Computed values

With r²SCAN, we obtain for LaMgMnSi2 (space group I-4m2) an electric field gradient (EFG) V$_{zz}$ at lanthanum nuclei of 2.34 ×10²¹ V/m², an EFG asymmetry parameter η at the La site of 0.00, a La quadrupolar coupling magnitude of 11.6 MHz, a position of the highest-frequency peak in the lanthanum NQR spectrum of 2.49 MHz, an electric field gradient (EFG) V$_{zz}$ at magnesium nuclei of -0.18 ×10²¹ V/m² and an EFG asymmetry parameter η at the Mg site of 0.00.
Calculations on UHBr₆ (space group P1̄, No. 2) with r2SCAN+rVV10 yield an electric field gradient (EFG) V$_{zz}$ at hydrogen nuclei of 0.53 ×10²¹ V/m², an EFG asymmetry parameter η at the H site of 0.12, a H quadrupolar coupling magnitude of 0.037 MHz and a position of the highest-frequency peak in the hydrogen NQR spectrum of 0.029 MHz.
With r²SCAN, we obtain for Ga$_{3}$Ir$_{2}$RhTi$_{3}$ (space group P-62m, no. 189) an electric field gradient (EFG) V$_{zz}$ at titanium nuclei of -2.21 ×10²¹ V/m², an EFG asymmetry parameter η at the Ti site of 0.80, a Ti quadrupolar coupling magnitude of 13.2 MHz, a position of the highest-frequency peak in the titanium NQR spectrum of 2.64 MHz, an electric field gradient (EFG) V$_{zz}$ at rhodium nuclei of 11.5 ×10²¹ V/m² and an EFG asymmetry parameter η at the Rh site of 0.00.
Calculations on Li2Pd2Cd2InSn (space group P-4m2) with r²SCAN yield an electric field gradient (EFG) V$_{zz}$ at lithium nuclei of -0.01 ×10²¹ V/m², an electric field gradient (EFG) V$_{zz}$ at indium nuclei of -1.09 ×10²¹ V/m², an EFG asymmetry parameter η at the In site of 0.00, an In quadrupolar coupling magnitude of 20.4 MHz and a position of the highest-frequency peak in the indium NQR spectrum of 3.40 MHz.